Calculated properties

We ran hybrid DFT (HSE06) on BaO6SrWY [P-1] and found that its calculated bandgap is 0.42 eV. When S4Se4SiV4 [F-43m] is calculated with hybrid DFT (HSE06), the calculated bandgap is 1.42 eV. We ran DFT (r2SCAN) on Na5PaS5 [C2/m] and found that its calculated bandgap is 2.16 eV. When GaS3Te [P21/c] is calculated with hybrid DFT (HSE06), the calculated bandgap is 0.67 eV. When AuI4In [I-4] (same cell size and shape as AgInI4) is calculated with PBE0, the calculated bandgap is 3.30 eV. When Ba2Cu2Cm2Ti2O11 [P4/mmm] is calculated with hybrid DFT (HSE06), the calculated bandgap is 2.43 eV. When AgNi4Zr [F-43m] (under biaxial strain of +2.4% in the (001) plane) is calculated with hybrid DFT (HSE06), the calculated bandgap is 0.00 eV. We ran hybrid DFT (HSE06) on In6Se7 [P21/m] and found that its calculated bandgap is 0.31 eV. Experiment gives In6Se7 (P21/m) a band gap of 0.34 eV (monoclinic, In6Te7 type, indirect). We ran HISS on CdCsDySe3 [Cmcm] (using the r2SCAN-rVV10 relaxed structure) (remark: 4f levels left out) and found that its calculated bandgap is 3.47 eV. Measurements on it find a band gap of 2.51 eV (single crystal, (001) face). When cubic spinel Zn2GeO4 [Fd-3m] is calculated with hybrid DFT (HSE06), the calculated bandgap is 3.47 eV. Experiment gives Zn2GeO4 (R-3) a band gap of 4.68 eV. We ran hybrid DFT (HSE06) on BeHgTe2 [P-4m2] and found that its calculated bandgap is 1.21 eV. We ran DFT (PBEsol) on PdRb2Se2 [Immm] and found that its calculated bandgap is 0.84 eV. We ran hybrid DFT (HSE06) on CoNi2S4 [Imma] and found that its calculated bandgap is 0.00 eV. In the lab, CoNi2S4 (spinel, Fd-3m) shows a band gap of 0 eV (metallic, no gap). When Na4TeO5 [P-1] is calculated with hybrid DFT (HSE06), the calculated bandgap is 4.02 eV. When barium manganite [P63mc] (based on the r²SCAN + U crystal structure) is calculated with G0W0@r²SCAN with spin-orbit coupling, the calculated bandgap is 3.91 eV. We ran DFT (r2SCAN) on Mo14NbZr [Cmmm] and found that its calculated bandgap is 0.00 eV. When B4Mo3Sc [Amm2] is calculated with DFT (r2SCAN), the calculated bandgap is 0.00 eV. We ran DFT (r2SCAN) on AgAl4Ba2Ge3 [P-4m2] and found that its calculated bandgap is 0.00 eV. We ran DFT (r2SCAN) on BCu2InSe4 [I-4] and found that its calculated bandgap is 0.97 eV. When In4MnSr [Cmcm] is calculated with DFT (r2SCAN), the calculated bandgap is 0.00 eV. When YAu6Al [C2/m] is calculated with hybrid DFT (HSE06), the calculated bandgap is 0.00 eV. When InGa2Sb3 [C222] is calculated with MN12-SX (remark: doubtful: the gap is so narrow that the bands may be crossed or inverted), the calculated bandgap is 0.13 eV. When N8Si5Yb2 [Cc] is calculated with hybrid DFT (HSE06), the calculated bandgap is 2.16 eV. We ran PBE0 on Sm4GaSbS9 [Aea2] (remark: 4f levels left out) and found that its calculated bandgap is 3.77 eV. In the lab, it shows an optical gap of 2.23 eV (orthorhombic). We ran HSE06@PBE on InGa7Se7S [P3m1] (+3% biaxial strain in the (0001) plane) and found that its calculated bandgap is 0.87 eV. We ran DFT (r2SCAN) on Hg6S2Se5Zn [R3m] (same cell size and shape as Cd6ZnS2Se5) and found that its calculated bandgap is 0.00 eV. When La3N3Se2Si [R-3] is calculated with hybrid DFT (HSE06), the calculated bandgap is 3.12 eV. When K2P2Sn [Ibam] is calculated with hybrid DFT (HSE06), the calculated bandgap is 2.16 eV. We ran sX-LDA on CsAlS2 [C2/c] (+2.4% uniaxial strain along [010], other dimensions held) and found that its calculated bandgap is 3.74 eV. We ran hybrid DFT (HSE06) on Mg3WN3 [Cmcm] and found that its calculated bandgap is 0.00 eV. We ran hybrid DFT (HSE06) on GeMoPd [P-62m] (same cell size and shape as TiPdGe) and found that its calculated bandgap is 0.00 eV. When KLuGe2O6 [C2/c] is calculated with hybrid DFT (HSE06), the calculated bandgap is 5.37 eV.